Computed values

Calculations on HoMoB₄ (holmium molybdenum boride) [Pbam, no. 55] with r2SCAN yield a vibrational free energy (50 K) of 88 meV/atom, a vibrational free energy (100 K) of 87 meV/atom, a vibrational free energy (200 K) of 81 meV/atom, a vibrational free energy (298 K) of 70 meV/atom, a vibrational free energy (600 K) of 3 meV/atom and a vibrational free energy (1000 K) of -138 meV/atom.
Calculations on LiCoF₄ (lithium cobalt fluoride) [P2₁/c, no. 14] with r²SCAN+U yield a vibrational free energy (50 K) of 56 meV/atom, a vibrational free energy (100 K) of 55 meV/atom, a vibrational free energy (200 K) of 45 meV/atom, a vibrational free energy (298 K) of 27 meV/atom, a vibrational free energy (600 K) of -67 meV/atom and a vibrational free energy (1000 K) of -248 meV/atom.